DFT results

r2SCAN meta-GGA gives Tl2Pd3Ca in P6mm, hexagonal an intrinsic resistivity at 300 K of 9 μΩ cm.